At the r2SCAN+U+rVV10 level, Mo6PCl17 (space group Imm2) shows a unit cell volume of 1166 Å³ and a number of formula units Z of 2.
According to PET-OMat-S (machine-learned potential), HfZr2MoC4 (space group C2/m) has a unit cell volume (Z = 2) of 193.8 Å³.
At the r2SCAN level, Pt2MnGa (space group Fm-3m) shows a unit cell volume of 237.1 Å³ and a number of atoms in the cell of 16.
According to PET-OMat-S (machine-learned potential), V2MoIr (space group Fm-3m) has a unit cell volume of 225.8 Å³, a number of atoms in the cell of 16 and a volume per atom of 14.11 Å³.
At the vdW-DF-cx level, Ag2ZnSnS4 (space group I-42m) shows a unit cell volume (16 atoms) of 360.3 Å³.
According to PBE+U, Ba5Fe2Cr3O14 (space group Cm) has a unit cell volume of 703.2 Å³, a number of formula units Z of 2 and a volume per atom of 14.65 Å³.
According to r2SCAN, LiMnF4 (space group P21/c) has a unit cell volume of 130.3 Å³ and a number of atoms in the cell of 12.
At the SevenNet-0 (machine-learned potential) level, CaCO3 (space group C2/m) shows a unit cell volume (Z = 4) of 246.7 Å³ and a volume per atom of 12.33 Å³.
According to r2SCAN+U, Na2FeVO4 (space group P2/m) has a unit cell volume (8 atoms) of 84.08 Å³ and a volume per atom of 10.51 Å³.
At the PET-OMat-S (machine-learned potential) level, LaCe2Fe3Ge9 (space group Fmm2) shows a unit cell volume (Z = 4) of 1115 Å³.
According to HSE06, SnPbGe4Si10 (space group Amm2) has a unit cell volume (Z = 2) of 718.5 Å³.
At the EAM (force field) level, Pt3Al (space group Pm-3m) shows a unit cell volume of 60.04 Å³ and a number of formula units Z of 1.
At the r2SCAN level, MoP (space group I41md) shows a unit cell volume of 115.6 Å³ and a number of formula units Z of 4.
At the r2SCAN level, TiVMn (space group P4mm) shows a unit cell volume (6 atoms) of 88.20 Å³.
At the r2SCAN level, Ni7GaGe2 (space group I4/mmm) shows a unit cell volume (20 atoms) of 245.8 Å³.
According to PBE+U, Ca2FeIn2O6 (space group C2/m) has a unit cell volume (22 atoms) of 304.5 Å³ and a volume per atom of 13.84 Å³.
According to r2SCAN, Lu2SiSe (space group R-3m) has a unit cell volume (hexagonal axes) of 276.4 Å³ and a number of formula units Z of 3.
At the r2SCAN+rVV10 level, Sn2TaSe4Te2 (space group P3m1) shows a unit cell volume of 241.8 Å³, a number of atoms in the cell of 9 and a volume per atom of 26.87 Å³.
According to r2SCAN, HfTi7N8 (space group Fm-3m) has a unit cell volume of 625.9 Å³ and a number of formula units Z of 4.
At the rev-vdW-DF2 level, Sn2PtS3Se3 (space group P3m1) shows a unit cell volume of 205.7 Å³ and a number of atoms in the cell of 9.
According to r2SCAN, Ti8C2N3 (space group R-3m) has a unit cell volume (hexagonal axes) of 461.8 Å³ and a number of atoms in the cell of 39.
At the MACE-MPA-0 (machine-learned potential) level, rock salt LaTe shows a unit cell volume of 272.8 Å³ and a number of formula units Z of 4.
According to HSE06, HfTaO3N (space group P21/c) has a unit cell volume (24 atoms) of 265.2 Å³.
According to PBE+D3(BJ), wurtzite InSb (space group P63mc) has a unit cell volume (4 atoms) of 139.1 Å³ and a volume per atom of 34.78 Å³.